Calculated properties

formula & symmetry & case & theory & remark & binding energy E$_b$ of one inserted Cu atom [eV] \\
\hline
wurtzite cadmium selenide & P6$_3$mc & interstitial Cu atom & r2SCAN+rVV10 & may include the filling of a band & -1.89 \\